Task: estimate the r2SCAN+rVV10 result for amorphous Ge18Ti13.3Hf2O66.7 (remark: a learned potential made the glass).
Answer: density (d) 4.081 g/cm3, elastic modulus 66.973 GPa, average cation coordination number 4.630, average nearest-neighbor bond length 1.835 Å and formation energy -2.446 eV/atom